Computed values

We ran GGA-PBEsol on Ag₂Te₃ (No. 71) and found that its density of states within about 0.2 eV of the Fermi level is 0.279 states/eV per atom. We ran r²SCAN on ZnYSn₂ (No. 139) and found that its density of states within about 0.2 eV of the Fermi level is 0.366 states/eV per atom, its mean Fermi velocity is 8.830 10⁵ m/s, its Drude plasma energy (mean over directions) is 5.892 eV, its Drude plasma energy (in the basal plane) is 6.210 eV, its Drude plasma energy (along c) is 5.198 eV and its resistivity times mean free path, ρλ (mean over directions) is 13.90 10⁻¹⁶ Ω m². When the (100) face of Mg₆AuZn (No. 139) (9.1 Å film) is calculated with vdW-DF-C09, the density of states within about 0.2 eV of the Fermi level is 0.346 states/eV per atom. When AgAuCuZn (No. 47) is calculated with LDA, the density of states within about 0.2 eV of the Fermi level is 0.267 states/eV per atom and the mean Fermi velocity is 11.20 10⁵ m/s.